We ran r2SCAN+rVV10 on monoclinic C14H16CuN2O6 (space group P21/c) and found that its 2p orbital population per N atom (occupied states) is 3.5, its occupied N 2p band center relative to the valence band maximum is -5.27 eV, its 1s orbital population per H atom (occupied states) is 0.6, its occupied H 1s band center relative to the valence band maximum is -6.48 eV, its 3d orbital population per Cu atom (occupied states) is 9.3 and its occupied Cu 3d band center relative to the valence band maximum is -1.97 eV.
We ran r2SCAN on tetragonal MgPt4In3 (space group I4/mmm) and found that its calculated bandgap is 0.00 eV.
We ran r2SCAN on tetragonal SmMn2Si2 (space group I4/mmm) and found that its electronic density of states at the Fermi level N(E_F) is 0.67 per eV per atom.
When an interstitial H atom (H(i)) in monoclinic Ba5SnTe6 (space group C2/m) is calculated with r2SCAN+rVV10 with HSE06 band edges, the (+1/-1) level relative to the valence band maximum is 1.12 eV and the (+1/-1) level's depth below the conduction band minimum is 1.18 eV.
We ran r2SCAN+U on the (22-1) surface of MgNiGe2O6 (space group C2/c) and found that its specific surface energy is 1.17 J/m2.
When the orthorhombic ScTi3N4 (2 0 1) surface (space group Cmmm) is calculated with r2SCAN (remark: on (201), with the saddle 0.49 eV below the gas), the kinetic barrier to dissociative adsorption of H2O gas with the r2SCAN meta-GGA is 0.00 eV.
When K4Sn9 (space group P21/c) is calculated with r2SCAN, the E above hull is 0.0 meV atom⁻¹, the cohesive energy E_c is 2.77 eV atom⁻¹, the calculated density is 4.04 g/cm^3 and the spin-orbit-corrected formation energy per atom is -0.256 eV atom⁻¹.
We ran r2SCAN+U+rVV10 on orthorhombic Ag2CoF5 (space group Pbam) and found that its site-projected magnetic moment of Ag is 0.25 μB and its site-projected magnetic moment of Co is 2.79 μB.
When cubic TaFeIrZn (space group F-43m) is calculated with r2SCAN, the total magnetic moment per atom is 0.00 μ_B/atom.
When monoclinic Ba2SrB2S6 (space group C2/m) is calculated with r2SCAN+rVV10, the splitting of the top two valence bands is 0.01 eV.
We ran r2SCAN on the (1 1 0) facet of two-layer pseudowollastonite (CaSiO3) (terminated by half a layer of CaO2, with O, CaSiO, O, O, CaSi and 2 O beneath, from the bulk band edges) and found that its surface ionisation energy is 6.55 eV.
We ran HSE06 with spin–orbit coupling on holes in trigonal CaCd2P2 (space group P-3m1) and found that its maximum S²σ/τ at 300 K is 10 ×10¹⁰ W/(m K² s), its maximum S²σ/τ at 600 K is 29 ×10¹⁰ W/(m K² s) and its maximum S²σ/τ at 900 K is 52 ×10¹⁰ W/(m K² s).
When monoclinic Sc(ClO4)2(OH)·H2O (space group P21/c) is calculated with r2SCAN+rVV10, the average partial charge on scandium by Bader partitioning is 2.20 e, the average partial charge on hydrogen by Bader partitioning is 0.66 e, the average partial charge on chlorine by Bader partitioning is 3.39 e and the average partial charge on oxygen by Bader partitioning is -1.10 e.
We ran r2SCAN+rVV10 on TiTa2O7 (space group Pnna) (no spin) and found that its calculated bandgap is 2.96 eV.
When tetragonal Mg3Hg2Se5 (space group I-4m2) is calculated with r2SCAN+rVV10, the E_f is -0.95 eV atom⁻¹.
We ran MACE-MPA-0 (machine-learned potential) on tetragonal InAl4PSb4 (space group I-4) and found that its E_f is -0.21 eV atom⁻¹.